First-principles data

Q: What does r2SCAN+rVV10 give for KTaCl6 (potassium hexachlorotantalate(V)) [R-3, No. 148]?
A: The volume of the conventional unit cell (hexagonal axes) is 682.1 Å³ and the number of formula units Z is 3.

Task: estimate the DFT-LDA result for GeSiO4 [Cmmm, No. 65].
Answer: volume of the conventional unit cell (12 atoms) 100.7 Å³

Task: estimate the r²SCAN result for Nb3Rh3Pt2 [Pmmm, No. 47].
Answer: volume of the conventional unit cell 123.0 Å³ and number of formula units Z 1

Q: What does MS1 give for Hf3Ga2 [P4/mbm, No. 127]?
A: The volume of the conventional unit cell is 188.6 Å³ and the number of formula units Z is 2.

Task: estimate the r²SCAN result for RbBF4 (rubidium tetrafluoroborate) [F-43m, No. 216].
Answer: volume of the conventional unit cell (Z = 4) 396.2 Å³

Task: estimate the HSE result for Hf4Ta2O13 [P-1, No. 2].
Answer: volume of the conventional unit cell 397.9 Å³, number of atoms in the cell 38 and volume per atom 10.47 Å³

Q: What does r2SCAN+U give for orthorhombic perovskite cadmium titanate [Pnma, No. 62]?
A: The volume of the conventional unit cell is 220.2 Å³ and the number of formula units Z is 4.

Q: What does GGA-PBE give for FePd2Cu [I4/mmm, No. 139]?
A: The volume of the conventional unit cell is 110.7 Å³ and the number of formula units Z is 2.

Q: What does r²SCAN give for Sm3GeC [Pm-3m, No. 221]?
A: The volume of the conventional unit cell (5 atoms) is 120.7 Å³ and the volume per atom is 24.14 Å³.

Q: What does DFT-LDA give for CaBiSe3 [C2/m]?
A: The volume of the conventional unit cell is 601.1 Å³ and the number of formula units Z is 4.

Task: estimate the vdW-DF3-opt2 result for GeSi8C [R3m, No. 160].
Answer: volume of the conventional unit cell (hexagonal axes) 558.1 Å³ and number of atoms in the cell 30

Task: estimate the EAM (force field) result for NiCu4 [R-3m, No. 166].
Answer: volume of the conventional unit cell (hexagonal axes) 174.6 Å³ and number of formula units Z 3